compound, space group, case, method, remark, result
wurtzite BP, P63mc, -3.6% biaxial strain in the (11-20) plane, GFN1-xTB (tight binding), -, "strain energy 42.67 meV/atom; average in-plane normal stress (+ tensile, − compressive) -16.69 GPa"
In2Ga3As5, R3m, +2% biaxial strain in the (0001) plane, DFT (PBEsol), -, "strain energy 7.577 meV/atom; average in-plane normal stress (+ tensile, − compressive) 2.435 GPa"
B1 PbS, -, "ε_biax = +3.6% in the (001) plane, all other strains zero", DFT (PBE), -, "strain energy 26.82 meV/atom; average in-plane normal stress (+ tensile, − compressive) 4.010 GPa"
hcp Li, P6₃/mmc, uniaxial strain ∥ [0001]: +3%, DFT (r2SCAN), "doubtful: the k-mesh, or the interpolation on it, may be too coarse", "strain energy 1.625 meV/atom; σ (uniaxial, tension positive) 0.969 GPa"
Au₃CuSn₄, P2/m, -0.8% biaxial strain parallel to (010), PET-MAD-S 1.6 (machine-learned potential), -, "strain energy 1.017 meV/atom; average in-plane normal stress (+ tensile, − compressive) -0.905 GPa"
tetragonal YC₂, -, uniaxial strain ∥ [001]: -3%, PET-OMat-S (machine-learned potential), -, "strain energy 19.25 meV/atom; σ (uniaxial, tension positive) -15.85 GPa"
MgSc₆HfO₁₂, C2, -0.5% biaxial strain parallel to (001), SevenNet-l3i5 (machine-learned potential), -, "strain energy 0.371 meV/atom; average in-plane normal stress (+ tensile, − compressive) -0.830 GPa"
rock-salt SrO, Fm-3m, -1% biaxial strain in the (001) plane, DFT (PBE), -, "strain energy 2.040 meV/atom; average in-plane normal stress (+ tensile, − compressive) -1.905 GPa"